Computed values

According to DFT-r2SCAN, monoclinic AgV₂O₆H in C2/c has an electron effective mass m_e* at 11° from c of 2.8 m₀, a m_n* at 11° to the bc-plane normal of 6.1 m₀ and a m_e* along b of 8.5 m₀.
At the r2SCAN+rVV10 level, monoclinic HfGe₂F₈ in C2/m shows an electron effective mass at 11° from [101̄] of 0.47 m₀, an electron effective mass at 22° from [101] of 2.1 m₀ and a m_e* along b of 28 m₀.
At the DFT-r2SCAN level, monoclinic Cu₃InTiS₄ in P2₁/m shows an electron mass 9° off the a-axis of 1.2 m₀, a m_e* along b of 1.2 m₀ and an electron m* at 9° relative to the a–b plane normal of 4.7 m₀.
At the r2SCAN+U level, Co4Nb2O9 in P-3c1 shows an electron effective mass in the ab plane of 5.0 m₀ and an electron effective mass along c of 6.0 m₀.
At the r2SCAN+U level, monoclinic AgCr(SO₄)₂ in C2/m shows a m_e* along b of 4.8 m₀ and an electron mass 4° off the a-axis of 39 m₀.
At the r2SCAN+rVV10 level, tetragonal K₂PdBr₅ in I4mm shows an electron effective mass in the ab plane of 0.53 m₀ and an electron effective mass along c of 4.0 m₀.
At the DFT-r2SCAN level, tetragonal Na₅CuO₂Se in P4/mmm shows an electron effective mass in the ab plane of 0.70 m₀ and an electron effective mass along c of 0.48 m₀.
At the r2SCAN+U+rVV10 level, triclinic Rb₂InTiI₆ in P1̄ shows an electron mass 5° off the a-axis of 1.1 m₀, an effective electron mass at 21° to the b* axis of 15 m₀ and an electron m* at 2° relative to the a–b plane normal of 27 m₀.
At the DFT-r2SCAN level, orthorhombic Ba₅(BO₃)₃F in Pnma shows a conduction-band effective mass along a of 0.53 m₀, a m_e* along b of 0.67 m₀ and an electron effective mass along c of 0.67 m₀.
According to DFT-r2SCAN, tetragonal Cs₂CaP₄O₁₂ in I4̄ has an electron effective mass in the ab plane of 0.52 m₀ and an electron effective mass along c of 0.59 m₀.
According to DFT-r2SCAN, trigonal CsCuTc₂O₈ in P3̄ has an electron effective mass in the ab plane of 2.4 m₀ and an electron effective mass along c of 3.4 m₀.
According to r2SCAN+rVV10, monoclinic C₁₀H₁₀ClNO in P2₁ has a m_n* at 3° to the bc-plane normal of 2.6 m₀, an electron effective mass m_e* at 3° from c of 7.7 m₀ and a m_e* along b of 36 m₀.
At the r2SCAN+U level, trigonal LaMnCrO₆ in P3̄1c shows an electron effective mass in the ab plane of 2.6 m₀ and an electron effective mass along c of 2.6 m₀.
According to r2SCAN+U+rVV10, monoclinic NaIn₂CrCl₆ in P2₁/c has a m_e* along b of 1.9 m₀, a conduction-band effective mass along a of 2.2 m₀ and an effective mass of electrons along the ab-plane normal of 14 m₀.
At the DFT-r2SCAN level, trigonal TlYHgF₆ in P312 shows an electron effective mass in the ab plane of 1.1 m₀ and an electron effective mass along c of 1.7 m₀.
At the r2SCAN+rVV10 level, tetragonal Rb₄VSe₄ in P4₂/nmc shows an electron effective mass in the ab plane of 5.8 m₀ and an electron effective mass along c of 25 m₀.
According to r2SCAN+rVV10, monoclinic C₈H₂O₄Br₄ in C2/m has an electron effective mass at 4° from [101] of 1.6 m₀, a m_e* along b of 4.0 m₀ and an electron effective mass at 16° from [101̄] of 8.1 m₀.
At the r2SCAN+rVV10 level, monoclinic Rb₄Zr₃Te₁₆ in C2/c shows an electron effective mass at 23° from [101] of 0.63 m₀, a m_e* along b of 2.5 m₀ and an electron effective mass at 10° from [101̄] of 2.6 m₀.
According to DFT-r2SCAN, orthorhombic TlCu₂NbS₄ in Ama2 has a conduction-band effective mass along a of 0.99 m₀, a m_e* along b of 1.4 m₀ and an electron effective mass along c of 2.3 m₀.
According to r2SCAN+rVV10, orthorhombic (NH₄)₂Mg₃(SO₄)₃(OH)₂·2H₂O in Cmc2₁ has a m_e* along b of 0.51 m₀, an electron effective mass along c of 0.51 m₀ and a conduction-band effective mass along a of 0.52 m₀.
According to DFT-r2SCAN, trigonal BaInOsO₆ in P312 has an electron effective mass in the ab plane of 2.8 m₀ and an electron effective mass along c of 11 m₀.
At the DFT-r2SCAN level, orthorhombic TlSrRhF₆ in Imma shows a conduction-band effective mass along a of 0.94 m₀, an electron effective mass along c of 6.8 m₀ and a m_e* along b of 13 m₀.
According to r2SCAN+rVV10, tetragonal Cs₂OsI₂Cl₄ in I4/mmm has an electron effective mass in the ab plane of 6.8 m₀ and an electron effective mass along c of 5.1 m₀.
At the DFT-r2SCAN level, orthorhombic K₂NiP₂ in Cmcm shows a conduction-band effective mass along a of 0.65 m₀, an electron effective mass along c of 3.4 m₀ and a m_e* along b of 5.6 m₀.
According to r2SCAN+rVV10, C16H18Cl2N2O10Pd in P-1 has an electron mass 3° off the a-axis of 2.0 m₀, an electron effective mass at 27° from [111] of 7.6 m₀ and an electron effective mass at 7° from [011̄] of 24 m₀.
At the r2SCAN+rVV10 level, triclinic C₁₂H₁₆FeN₂O₈ in P1̄ shows an electron m* at 16° relative to the a–b plane normal of 2.2 m₀, an electron mass 17° off the a-axis of 13 m₀ and a conduction-band effective mass at 14° to the b direction of 16 m₀.
According to r2SCAN+rVV10, monoclinic C₂H₉N₄O₄P in Cc has a conduction-band effective mass along a of 2.0 m₀ and a m_e* along b of 9.9 m₀.
At the r2SCAN+rVV10 level, monoclinic Cs₂PuCl₄F₂ in C2/m shows a m_e* along b of 18 m₀.
According to DFT-r2SCAN, monoclinic lithium hexahydroxostannate (Li₂Sn(OH)₆) in P2₁/c has a m_e* along b of 0.48 m₀, an electron mass 2° off the a-axis of 0.50 m₀ and an electron m* at 2° relative to the a–b plane normal of 0.54 m₀.
According to DFT-r2SCAN, tetragonal Cu₂ZnTiS₄ in I4̄2m has an electron effective mass in the ab plane of 1.0 m₀ and an electron effective mass along c of 3.0 m₀.
According to DFT-r2SCAN, orthorhombic EuHfO₃ in Imma has a conduction-band effective mass along a of 0.39 m₀, an electron effective mass along c of 0.44 m₀ and a m_e* along b of 0.89 m₀.
At the r2SCAN+rVV10 level, monoclinic Cs₂CeU₂Se₆ in C2/m shows a m_e* along b of 0.81 m₀, a conduction-band effective mass along a of 1.8 m₀ and an effective mass of electrons along the ab-plane normal of 35 m₀.